Calculated properties

DFT (r2SCAN) predicts that TaCrF₆ (space group I4/mmm) has a sizes of spin moments (with spin-orbit coupling, Cr) of 3.09 μB and a sizes of spin moments (with spin-orbit coupling, Ta) of 0.37 μB. DFT (r2SCAN) gives NpCe₂N₂Se₂ (space group C2/m) a sizes of spin moments (with spin-orbit coupling, Ce) of 0.90 μB, a sizes of spin moments (with spin-orbit coupling, Np) of 2.33 μB and a net spin moment (with spin-orbit coupling) of 4.85 μB per formula unit. DFT (r2SCAN) gives Ni₅UGe₃ (space group Pnma) a sizes of spin moments (with spin-orbit coupling, U) of 1.96 μB. r²SCAN+U gives Ti₄Cr₂Ra₂O₁₃ (space group C2/m) a sizes of spin moments (with spin-orbit coupling, Cr) of 2.36 μB. DFT (r2SCAN) gives NiRh2Pt (space group P4mm) a sizes of spin moments (with spin-orbit coupling, Ni) of 0.82 μB, a sizes of spin moments (with spin-orbit coupling, Rh) of 0.30 μB and a sizes of spin moments (with spin-orbit coupling, Pt) of 0.23 μB. r²SCAN+U gives Na2CePuBr8 (space group P2/m) a sizes of spin moments (with spin-orbit coupling, Ce) of 1.00 μB, a sizes of spin moments (with spin-orbit coupling, Pu) of 4.63 μB and a net spin moment (with spin-orbit coupling) of 5.84 μB per formula unit. r²SCAN+rVV10 gives VTeS₂ (space group P2/m) a sizes of spin moments (with spin-orbit coupling, V) of 0.85 μB and a net spin moment (with spin-orbit coupling) of 0.79 μB per formula unit. DFT (r2SCAN) predicts that IrNi₂ (space group Cmcm) has a sizes of spin moments (with spin-orbit coupling, Ir) of 0.42 μB and a net spin moment (with spin-orbit coupling) of 1.55 μB per formula unit. DFT (r2SCAN) predicts that HfMnLiS₄ (space group Imma) has a sizes of spin moments (with spin-orbit coupling, Mn) of 3.69 μB. DFT (r2SCAN) gives NpAl₂Sr₃O₉ (space group P3̄m1) a sizes of spin moments (with spin-orbit coupling, Np) of 0.92 μB. DFT (r2SCAN) predicts that ThCr2Si2-type Co₂PuSi₂ has a sizes of spin moments (with spin-orbit coupling, Pu) of 4.46 μB. r²SCAN+rVV10 gives PuRbGe₂Cl₈ (space group P1̄) a sizes of spin moments (with spin-orbit coupling, Pu) of 4.52 μB and a net spin moment (with spin-orbit coupling) of 4.85 μB per formula unit. r²SCAN+U predicts that Re₂CrSr₄O₁₂ (space group R3̄m) has a sizes of spin moments (with spin-orbit coupling, Cr) of 2.28 μB, a sizes of spin moments (with spin-orbit coupling, Re) of 0.18 μB and a net spin moment (with spin-orbit coupling) of 2.06 μB per formula unit. DFT (r2SCAN) gives UScCa₂S₆ (space group P2₁/c) a sizes of spin moments (with spin-orbit coupling, U) of 1.07 μB. DFT (r2SCAN) gives UNiS₃ (space group Pnma) a sizes of spin moments (with spin-orbit coupling, U) of 1.78 μB and a net spin moment (with spin-orbit coupling) of 1.88 μB per formula unit. DFT (r2SCAN) predicts that OsLiRb₃O₄ (space group C2/c) has a sizes of spin moments (with spin-orbit coupling, Os) of 0.78 μB.